DFT results

When K$_{8}$MnGa$_{4}$Al$_{3}$O$_{20}$H$_{4}$ (P1, No. 1) is calculated with r²SCAN, the unit-cell volume is 568.0 Å³ and the number of atoms in the cell is 40.

We ran r²SCAN on Rh$_{3}$In$_{2}$O$_{8}$ (C2/m, No. 12) and found that its volume of the conventional unit cell is 308.9 Å³ and its number of atoms in the cell is 26.

We ran r²SCAN on Au$_{3}$Mg$_{9}$Ba (C2/m, No. 12) and found that its unit cell volume is 573.3 Å³ and its number of atoms in the cell is 26.

When RuRh8 (I4/mmm) is calculated with PBEsol, the cell volume V (18 atoms) is 242.5 Å³.

When Bi2NbO5 (P2/m) is calculated with r²SCAN+rVV10, the unit-cell volume is 253.8 Å³, the number of atoms in the cell is 16 and the volume per atom is 15.86 Å³.

We ran r²SCAN on RbO2Cl (Cmcm) and found that its cell volume (Z = 4) is 319.1 Å³ and its volume per atom is 19.94 Å³.

We ran MACE-MPA-0 (machine-learned potential) on Ir$_{2}$MoWO$_{8}$ (Pmmm, No. 47) (remark: doubtful: it relaxed to a cell whose proportions differ from the given one's by over 8%) and found that its conventional cell volume is 139.9 Å³ and its number of formula units Z is 1.

We ran HSE06+D3 on C$_{5}$H$_{5}$ClIN (P2$_{1}$/m, No. 11) and found that its cell volume (Z = 2) is 376.7 Å³.

We ran PET-OMat-S (machine-learned potential) on fluorite-type Ga$_{2}$Pt (Fm-3m, No. 225) and found that its cell volume V is 218.2 Å³, its number of formula units Z is 4 and its volume per atom is 18.18 Å³.

We ran BLYP on SrZrNi2Sb2 (R3m) and found that its cell volume V (hexagonal axes) is 424.1 Å³ and its number of atoms in the cell is 18.

When YBaLiTe$_{3}$ (Cmcm, No. 63) is calculated with r²SCAN+rVV10, the cell volume is 767.5 Å³ and the number of formula units Z is 4.

When CuNa$_{3}$I$_{4}$ (R-3m, No. 166) is calculated with PET-OMat-S (machine-learned potential), the unit cell volume (hexagonal axes) is 752.9 Å³ and the number of formula units Z is 3.

We ran PBEsol on Pt$_{3}$Nb$_{2}$ (Fmmm, No. 69) and found that its conventional cell volume (20 atoms) is 313.4 Å³.

We ran PBEsol on barium stannate (Pnma, No. 62) and found that its unit cell volume (20 atoms) is 359.3 Å³.

We ran PBEsol on B5As2Sb3 (Imm2) and found that its unit-cell volume (20 atoms) is 320.7 Å³.

We ran r²SCAN on Ni$_{3}$ThSi$_{2}$ (C2/m, No. 12) and found that its cell volume (36 atoms) is 532.1 Å³ and its volume per atom is 14.78 Å³.

We ran vdW-DF-cx on Ga$_{2}$In$_{4}$P$_{3}$Sb$_{2}$As (Cm, No. 8) and found that its volume of the unit cell is 662.3 Å³, its number of formula units Z is 2 and its volume per atom is 27.59 Å³.

We ran PBE on InTiO$_{3}$ (R3c, No. 161) and found that its cell volume (hexagonal axes) is 354.4 Å³, its number of atoms in the cell is 30 and its volume per atom is 11.81 Å³.

We ran MACE-MPA-0+D3(BJ) (machine-learned potential) on titanium orthosilicate (F-43m, No. 216) and found that its unit cell volume (24 atoms) is 497.2 Å³ and its volume per atom is 20.72 Å³.

When MnPb$_{2}$O$_{4}$ (P-42$_{1}$c, No. 114) is calculated with r²SCAN+U, the volume of the unit cell (56 atoms) is 855.7 Å³.

We ran PBE on SnInAg$_{6}$ (P4/mmm, No. 123) and found that its unit cell volume (8 atoms) is 153.7 Å³.

We ran r²SCAN on Pb3Se2Te (C2/c) and found that its unit-cell volume (24 atoms) is 750.5 Å³.

When CuY$_{2}$O$_{2}$Br$_{3}$ (Pm, No. 6) is calculated with r²SCAN+rVV10, the volume of the unit cell (Z = 2) is 338.4 Å³.

We ran r²SCAN on KTaTe2 (R-3m) and found that its unit cell volume (hexagonal axes) is 348.4 Å³ and its number of atoms in the cell is 12.

We ran PBE on NiFe (R-3m) and found that its volume of the conventional unit cell (hexagonal axes) is 68.03 Å³ and its number of formula units Z is 3.

We ran HSE06 on HAlTeO5 (C2/c) and found that its volume of the conventional unit cell is 374.5 Å³ and its number of formula units Z is 4.

When V$_{5}$Ta$_{4}$ (P-3m1, No. 164) is calculated with SevenNet-0 (machine-learned potential), the cell volume V (9 atoms) is 141.4 Å³ and the volume per atom is 15.71 Å³.

When thallium (P6$_{3}$/mmc, No. 194) is calculated with PBEsol, the unit cell volume (2 atoms) is 57.34 Å³.

We ran PET-MAD-S 1.6 (machine-learned potential) on RbKNaF3 (Imm2) and found that its unit cell volume (Z = 2) is 226.5 Å³.

When IrMg$_{3}$O$_{5}$ (C2/m, No. 12) is calculated with r²SCAN, the volume of the unit cell is 374.8 Å³, the number of formula units Z is 4 and the volume per atom is 10.41 Å³.

We ran HSE06 on Ta4NbW5 (P4/mmm) and found that its cell volume V is 167.2 Å³ and its number of formula units Z is 1.

We ran r²SCAN on cesium nitrate (Pmmn, No. 59) and found that its unit cell volume (Z = 2) is 174.5 Å³.